r2SCAN+rVV10 shifted to the HSE06 gap gives hexagonal DyHCl$_{2}$ [P6$_{3}$/mmc, no. 194] (remark: 4f levels left out) an absorption threshold for vertical transitions at α = 1 μm⁻¹ of 5.45 eV, a calculated excess of the optical onset over the energy gap of 0.06 eV, an absorption threshold for vertical transitions at α = 10 μm⁻¹ of 5.57 eV, a direct contribution to the absorption coefficient at 589 nm of 0.00 per μm and a theoretical maximum power conversion efficiency of a 0.5 μm thick solar cell from direct absorption of 0.0 %.

r2SCAN shifted to the HSE06 gap predicts that rhombohedral Sc$_{3}$IrO$_{6}$ [R$\bar{3}$, no. 148] has an absorption threshold for vertical transitions at α = 1 μm⁻¹ of 4.02 eV, a calculated excess of the optical onset over the energy gap of 0.15 eV, an absorption threshold for vertical transitions at α = 10 μm⁻¹ of 4.22 eV, a direct contribution to the absorption coefficient at 589 nm of 0.00 per μm and a theoretical maximum power conversion efficiency of a 0.5 μm thick solar cell from direct absorption of 0.0 %.

r2SCAN+U shifted to the HSE06 gap gives wadsleyite-type dicobalt silicate an absorption threshold for vertical transitions at α = 1 μm⁻¹ of 4.11 eV, a calculated excess of the optical onset over the energy gap of 0.27 eV, an absorption threshold for vertical transitions at α = 10 μm⁻¹ of 5.45 eV, a direct contribution to the absorption coefficient at 589 nm of 0.00 per μm and a theoretical maximum power conversion efficiency of a 0.5 μm thick solar cell from direct absorption of 0.0 %.

r2SCAN shifted to the HSE06 gap predicts that monoclinic KNa$_{5}$H$_{6}$ [C2/m, no. 12] has an absorption threshold for vertical transitions at α = 1 μm⁻¹ of 4.72 eV, a calculated excess of the optical onset over the energy gap of 0.25 eV, an absorption threshold for vertical transitions at α = 10 μm⁻¹ of 5.24 eV, a direct contribution to the absorption coefficient at 589 nm of 0.00 per μm and a theoretical maximum power conversion efficiency of a 0.5 μm thick solar cell from direct absorption of 0.0 %.

r2SCAN shifted to the HSE06 gap predicts that KGeH3 [Pnma] has an absorption threshold for vertical transitions at α = 1 μm⁻¹ of 3.79 eV, a calculated excess of the optical onset over the energy gap of 0.05 eV, an absorption threshold for vertical transitions at α = 10 μm⁻¹ of 3.92 eV, a direct contribution to the absorption coefficient at 589 nm of 0.00 per μm and a theoretical maximum power conversion efficiency of a 0.5 μm thick solar cell from direct absorption of 0.3 %.

r2SCAN shifted to the HSE06 gap predicts that K2BeSnF6 [P1] has an absorption threshold for vertical transitions at α = 1 μm⁻¹ of 5.95 eV, a calculated excess of the optical onset over the energy gap of 0.04 eV, an absorption threshold for vertical transitions at α = 10 μm⁻¹ of 6.00 eV, a direct contribution to the absorption coefficient at 589 nm of 0.00 per μm and a theoretical maximum power conversion efficiency of a 0.5 μm thick solar cell from direct absorption of 0.0 %.

r2SCAN+U shifted to the HSE06 gap predicts that CrV6Sb3O24 [R3] has an absorption threshold for vertical transitions at α = 1 μm⁻¹ of 3.67 eV, a calculated excess of the optical onset over the energy gap of 0.21 eV, an absorption threshold for vertical transitions at α = 10 μm⁻¹ of 4.48 eV, a direct contribution to the absorption coefficient at 589 nm of 0.00 per μm and a theoretical maximum power conversion efficiency of a 0.5 μm thick solar cell from direct absorption of 0.7 %.

r2SCAN+U shifted to the HSE06 gap gives monoclinic KMoO(P$_{2}$O$_{7}$) [P2$_{1}$/c, no. 14] an absorption threshold for vertical transitions at α = 1 μm⁻¹ of 3.40 eV, a calculated excess of the optical onset over the energy gap of 0.18 eV, an absorption threshold for vertical transitions at α = 10 μm⁻¹ of 4.81 eV, a direct contribution to the absorption coefficient at 589 nm of 0.00 per μm and a theoretical maximum power conversion efficiency of a 0.5 μm thick solar cell from direct absorption of 0.8 %.

r2SCAN+rVV10 shifted to the HSE06 gap predicts that monoclinic CsRb$_{3}$In$_{2}$Br$_{6}$ [C2/m, no. 12] has an absorption threshold for vertical transitions at α = 1 μm⁻¹ of 3.93 eV, a calculated excess of the optical onset over the energy gap of 0.11 eV, an absorption threshold for vertical transitions at α = 10 μm⁻¹ of 4.36 eV, a direct contribution to the absorption coefficient at 589 nm of 0.00 per μm and a theoretical maximum power conversion efficiency of a 0.5 μm thick solar cell from direct absorption of 0.1 %.

r2SCAN shifted to the HSE06 gap predicts that K3InF4 [Pmn21] has an absorption threshold for vertical transitions at α = 1 μm⁻¹ of 4.47 eV, a calculated excess of the optical onset over the energy gap of 0.30 eV, an absorption threshold for vertical transitions at α = 10 μm⁻¹ of 4.48 eV, a direct contribution to the absorption coefficient at 589 nm of 0.00 per μm and a theoretical maximum power conversion efficiency of a 0.5 μm thick solar cell from direct absorption of 0.0 %.

r2SCAN+rVV10 shifted to the HSE06 gap gives triclinic C$_{10}$H$_{20}$O$_{4}$ [P$\bar{1}$, no. 2] an absorption threshold for vertical transitions at α = 1 μm⁻¹ of 7.26 eV, a calculated excess of the optical onset over the energy gap of 0.25 eV, an absorption threshold for vertical transitions at α = 10 μm⁻¹ of 8.04 eV, a direct contribution to the absorption coefficient at 589 nm of 0.00 per μm and a theoretical maximum power conversion efficiency of a 0.5 μm thick solar cell from direct absorption of 0.0 %.